Simulation summary

compound	space group	functional	Fröhlich electron-phonon coupling parameter for holes	E_b (hole polaron) [meV]	m* (hole polaron) [m₀]	average longitudinal optical (LO) phonon energy [meV]
orthorhombic SrCa₂Te₃	#71	r2SCAN+rVV10 and r2SCAN	1.38	35	0.69	25